Computed values

SrLiAs (P63/mmc) was studied in SOGGA11, where its k at 193 nm equals 1.984.